{"formula": "CaGeIr2Si", "sg": "#107", "case": "+2% biaxial strain in the (100) plane", "xc": "r²SCAN", "lowest optical phonon at the zone centre (negative if imaginary) [cm⁻¹]": 118.2}
{"formula": "BaSb2O6", "sg": "P-31m", "case": "(10-11) surface, ending in 2 O over Sb", "xc": "r²SCAN", "filled surface states above valence top [eV]": 0.71, "tensile surface stress averaged over directions [N/m]": 0.8}
{"formula": "monolayer ZrSe2 on Ga(010)", "xc": "r2SCAN+rVV10", "unrelaxed work of separation [J/m²]": 0.786, "spacing [Å]": 2.49, "work function of the contact [eV]": 4.78, "change of vacuum level on adding the sheet [eV]": 0.250}
{"formula": "C10H8ClCuN2S", "sg": "#2", "xc": "r2SCAN+rVV10 shifted to the HSE06 gap", "refractive index at 589 nm (at 37° from b)": 1.90, "refractive index at 589 nm (at 53° from a)": 2.17, "refractive index at 589 nm (at 33° from c)": 2.38}
{"formula": "CaHOAt", "sg": "C2/m", "xc": "PBEsol", "volume [Å³ per atom]": 21.5}
{"formula": "PScV", "sg": "#129", "xc": "r²SCAN", "interband ε2 (0.5 eV)": 39, "interband ε2 (0.75 eV)": 36, "interband ε2 (1 eV)": 31, "interband ε2 (1.25 eV)": 26, "interband ε2 (1.5 eV)": 25, "interband ε2 (2 eV)": 18}
{"formula": "In3Al2N5", "sg": "Imm2", "case": "neutral Al vacancy, 30-atom cell", "xc": "r²SCAN", "net spin moment of the cell [μB]": 3, "largest spin moment on one atom [μB]": 0.686}
{"formula": "BiInS3", "sg": "#11", "case": "point defect S(In)", "xc": "HSE06", "transition level above valence band (+1/0) [eV]": 0.96, "transition level below conduction band (+1/0) [eV]": 1.01, "transition level above valence band (0/-1) [eV]": 1.01, "transition level below conduction band (0/-1) [eV]": 0.96}